First-principles data

| Compound | Symmetry | Method | Calculated band gap [eV] |
|---|---|---|---|
| orthorhombic CaF6Pb2 | Immm | r2SCAN meta-GGA | 4.9 |
| trigonal Br2CdSb2 | P-3m1 | HSE06 hybrid DFT | 1.3 |
| MgCuIn | P-62m | r2SCAN meta-GGA | 0.0 |
| orthorhombic Br3SbZn3 | Pmm2 | HSE06 hybrid DFT | 1.5 |